Simulation summary

hexagonal Cu<sub>4</sub>Zr<sub>3</sub>Ge<sub>2</sub> in P-62m, No. 189 by DFT (r2SCAN) => vib. entropy (50 K) 19.8 J/(mol K), vib. entropy (100 K) 87.3 J/(mol K), vib. entropy (200 K) 206.1 J/(mol K), vib. entropy (298 K) 288.0 J/(mol K), vib. entropy (600 K) 440.1 J/(mol K), vib. entropy (1000 K) 553.5 J/(mol K)
Ba3Mg2Al7 in R-3m by DFT (r2SCAN) => energy above the convex hull 40 meV per atom, cohesive energy E<sub>c</sub> 3.10 eV per atom, N(E<sub>F</sub>) 0.43 per eV per atom, bare linear specific-heat coefficient γ<sub>b</sub> 12.1 mJ/(mol K²), ρ 3.62 g/cm³
tetragonal Cu<sub>3</sub>K<sub>4</sub>Br<sub>10</sub> in I4/mmm, No. 139 by r2SCAN+rVV10 => energy above the convex hull 23 meV per atom, cohesive energy E<sub>c</sub> 2.95 eV per atom, N(E<sub>F</sub>) 0.29 per eV per atom, bare linear specific-heat coefficient γ<sub>b</sub> 11.7 mJ/(mol K²), ρ 4.10 g/cm³
hexagonal GaCu<sub>2</sub>Ag in P-6m2, No. 187 by PET-OMAD-S (machine-learned potential) => entropy at 298.15 K 153.32 J/(mol K)
hexagonal VTaLi<sub>2</sub>Se<sub>4</sub> in P-6m2, No. 187 by DFT (r2SCAN) => energy above the convex hull 45 meV per atom, cohesive energy E<sub>c</sub> 4.37 eV per atom, N(E<sub>F</sub>) 0.16 per eV per atom, bare linear specific-heat coefficient γ<sub>b</sub> 2.96 mJ/(mol K²), ρ 6.49 g/cm³, formation enthalpy with spin-orbit coupling -1.129 eV per atom
tetragonal CuPdSi in P4/nmm, No. 129 by DFT (r2SCAN) => energy above the convex hull 103 meV per atom, cohesive energy E<sub>c</sub> 4.49 eV per atom, N(E<sub>F</sub>) 0.35 per eV per atom, bare linear specific-heat coefficient γ<sub>b</sub> 2.43 mJ/(mol K²), ρ 8.22 g/cm³
rhombohedral CrMn<sub>3</sub>La<sub>3</sub>SrO<sub>12</sub> in R3, No. 146 by r2SCAN+U => vib. entropy (50 K) 28 J/(mol K), vib. entropy (100 K) 106 J/(mol K), vib. entropy (200 K) 278 J/(mol K), vib. entropy (298 K) 424 J/(mol K), vib. entropy (600 K) 732 J/(mol K), vib. entropy (1000 K) 978 J/(mol K)
cubic Fe<sub>7</sub>Zr<sub>4</sub>Ge<sub>6</sub> in Im-3m, No. 229, +3% (001) biaxial strain by PBEsol+DMFT => Sommerfeld parameter γ 191.2 mJ/(mol K²)
monoclinic RhV<sub>4</sub> in C2/m, No. 12 by PBEsol+DMFT at 600 K with a fixed double counting => spectral weight on magnetic ions normalised to the total at the poorer edge of the DMFT energy gap, assigned 0 if there is no gap or a broad band sets it 0.00 %, electronic heat capacity coefficient by DMFT 11.0 mJ/(mol K²)
tetragonal PdCo<sub>2</sub>Sc<sub>3</sub> in P4/mmm, No. 123 by PBEsol+DMFT => Sommerfeld parameter γ 17.754 mJ/(mol K²)
cubic Be<sub>8</sub>Pd<sub>7</sub>Fe in Pm-3m, No. 221 by r2SCAN, harmonic, at constant volume => C<sub>v</sub> (r2SCAN, harmonic, T = 298 K) 331 J/(mol K)
AlB2-type CrB<sub>2</sub> by DFT (r2SCAN) => vib. entropy (50 K) 0.6 J/(mol K), vib. entropy (100 K) 4.8 J/(mol K), vib. entropy (200 K) 19.5 J/(mol K), vib. entropy (298 K) 35.1 J/(mol K), vib. entropy (600 K) 74.7 J/(mol K), vib. entropy (1000 K) 109.5 J/(mol K) [experiment: standard entropy = 9.32 cal/(mol K) (298 K)]